Computed values

r²SCAN run on OsGaP in Aea2 finished: total spin moment = 0.00 μB per formula unit
HSE run on Cs2GeBr6 in Fm-3m finished: total spin moment = 0.00 μB per formula unit
r2SCAN+rVV10 run on BaSnS3 in Pnma finished: total spin moment = 0.00 μB per formula unit
r²SCAN run on Ca5CuSi3 in P63/mcm finished: total spin moment = 0.00 μB per formula unit
r2SCAN+U run on Mn2MoF7 in Cc finished: total spin moment = 0.00 μB per formula unit
GGA-PBE run on CaIn2P2 in P63/mmc finished: total spin moment = 0.00 μB per formula unit
RPBE run on CoPtCu2 in Cmmm (remark: another spin order may be lower) finished: total spin moment = 2.09 μB per formula unit
HSE06+D3 run on InGeSe3 in R-3 finished: total spin moment = 0.00 μB per formula unit
r²SCAN run on Pt2Zn5Al in P4/mmm finished: total spin moment = 0.00 μB per formula unit
r²SCAN run on Sc2ZrPb3B4 in P-6m2 finished: total spin moment = 0.00 μB per formula unit
GGA-PBE run on D024 HfPd3 in P63/mmc finished: total spin moment = 0.00 μB per formula unit
r²SCAN run on SrCoN in P4/mmm finished: total spin moment = 0.00 μB per formula unit